DFT results

| crystal | space group | method | D_calc [g/cm3] | formation energy ΔEcp relative to the most competing phases [meV/atom] | energy of cohesion [eV/atom] | DOS(EF) [per eV per atom] |
|---|---|---|---|---|---|---|
| CdWN2 | P63/mmc | r2SCAN+rVV10 | 10.76 | 128 | 5.09 | 0.22 |